Computed values

Task: estimate the MACE-MPA-0 (machine-learned potential) result for monoclinic CuSrBaO<sub>3</sub> in C2/c, monoclinic.
Answer: unit cell volume (24 atoms) 390.8 Å³

Q: What does r2SCAN+rVV10 give for LuAgTe2 in P-3m1?
A: The unit cell volume is 110.7 Å³ and the number of formula units Z is 1.

Task: estimate the optPBE-vdW result for CoNi2Pd2 in I4/mmm.
Answer: unit cell volume 128.9 Å³ and number of atoms in the cell 10

Task: estimate the DFT (PBEsol) result for K2LiP in Cmcm.
Answer: unit cell volume 432.2 Å³ and number of atoms in the cell 16